Calculated properties

Compound & Functional & Remark & Result \\
\hline
NaBr(100)/hexagonal CdS(10-10) interface & r²SCAN+rVV10 & - & ideal work of separation 0.295 J m-2; shortest nearest-neighbour distance across the interface 2.80 Å; interfacial dipole -0.751 eV \\
ZrOS(100)/MgO(100) interface & r²SCAN+rVV10 & - & ideal work of separation 1.41 J m-2; shortest nearest-neighbour distance across the interface 2.07 Å; interfacial dipole 1.21 eV \\
Fd-3m LiZn(111) on P-3m1 HfS2(0001) & r²SCAN+rVV10 & this method failed a lab check: work of separation & ideal work of separation 0.863 J m-2 \\
AgCd₂GaS₄(100)/SnO₂(110) interface & r²SCAN+rVV10 & - & ideal work of separation 1.08 J m-2; shortest nearest-neighbour distance across the interface 1.92 Å; interfacial dipole -0.449 eV \\
GaGeTe(0001)/tetragonal BaTiO₃(100) interface & r²SCAN+rVV10 & - & ideal work of separation 0.344 J m-2; shortest nearest-neighbour distance across the interface 3.21 Å; interfacial dipole -0.232 eV \\
ZnSnAs₂(110)/AlInP₂(100) [zincblende (110)] interface & r²SCAN+rVV10 & - & work of separation W_sep 1.87 J m-2; smallest atom-to-atom distance between the two slabs 2.33 Å; interfacial dipole -0.09 eV \\
PtSb(10-10)/AuSn(10-10) interface & r²SCAN+rVV10 & - & ideal work of separation 1.72 J m-2; shortest nearest-neighbour distance across the interface 2.76 Å; Φ(PtSb) − Φ(AuSn) 0.316 eV \\
Zr₂Si(001)/KBr(100) interface & r²SCAN+rVV10 & this method failed a lab check: work of separation & ideal work of separation 0.527 J m-2 \\
Pbcn BiVO4(010) on Ia-3 Lu2O3(100) & r²SCAN+rVV10 & - & ideal work of separation 1.44 J m-2; shortest nearest-neighbour distance across the interface 1.94 Å; interfacial dipole 0.22 eV \\
Sr₂NBr(0001)/CuInS₂(101) interface & r²SCAN+rVV10 & - & ideal work of separation 0.540 J m-2; shortest nearest-neighbour distance across the interface 2.67 Å; interfacial dipole -0.191 eV \\
Sc₂Si₂O₇(110)/MoO₃(100) interface & r²SCAN+rVV10 & - & ideal work of separation 0.32 J m-2; shortest nearest-neighbour distance across the interface 2.41 Å; interfacial dipole 0.56 eV \\
V₆Si₅(010)/NbP(103) interface & r²SCAN+rVV10 & - & ideal work of separation 3.17 J m-2; shortest nearest-neighbour distance across the interface 2.23 Å; Φ(V₆Si₅) − Φ(NbP) -0.58 eV \\
Cmcm HfTe5(010) on Cmcm ZrTe5(010) & r²SCAN+rVV10 & - & ideal work of separation 0.276 J m-2; shortest nearest-neighbour distance across the interface 4.19 Å; Φ(HfTe₅) − Φ(ZrTe₅) 0.00768 eV \\
TiO₂(112) [I4₁/amd]/MgAs₄(100) interface & r²SCAN+rVV10 & - & ideal work of separation 0.533 J m-2; shortest nearest-neighbour distance across the interface 1.97 Å; interfacial dipole 0.754 eV \\
polar orthorhombic hafnia-structured ZrO₂(210)/Ir(111) interface & r²SCAN+rVV10 & this method failed a lab check: a work of adhesion's change between two substrates & ideal work of separation 1.25 J m-2; min(W_sep, 2γ_metal) 1.25 J m-2; wetting angle 125 deg \\
BaCu₂S₂(001)/BaTe₃(101) interface & r²SCAN+rVV10 & - & ideal work of separation 1.02 J m-2; shortest nearest-neighbour distance across the interface 2.50 Å; interfacial dipole 0.83 eV \\